Within r2SCAN on a learned potential's paths, O migration by the interstitial mechanism in La2Zr2O7 (space group Fd-3m) (charge: -2, path: the easiest) is found to have a migration barrier Em of 2.66 eV.